C14 TaMn2; OFR2 (remark: in its own antiferromagnetic order); net moment per formula unit 0.00 μB
Pa3Ni4Si4 (Immm, no. 71); r2SCAN meta-GGA; net moment per formula unit 0.00 μB
Be3Mn4Ge3O12S (P-43n); r2SCAN+U; net moment per formula unit 0.00 μB
AgCoCl3 (Cmc21, no. 36); rVV10 (remark: not the ground state); net moment per formula unit 3.0 μB
wolframite-type MnMoO4 (P2/c); r2SCAN+U; net moment per formula unit 0.00 μB
MnCo2Pt9 (P4/mmm); AM05; net moment per formula unit 10.07 μB
YSbBr6 (R3, no. 146); HSE06+D3; net moment per formula unit 0.00 μB
YAlN2 (Pna21, no. 33); HSE06 hybrid DFT; net moment per formula unit 0.00 μB